At the r²SCAN level, MnFe6Co4Al (space group Pmma) shows a bulk modulus B0 of 175 GPa.